{"compound": "Cd₄SSe₃", "space_group": "Pmn2₁", "method": "HSE06", "volume of the conventional unit cell [Å³]": 449.4, "number of atoms in the cell": 16}
{"compound": "Si₄GeSn₃", "space_group": "Cm", "method": "PBEsol", "conventional cell volume [Å³]": 405.3, "number of formula units Z": 2}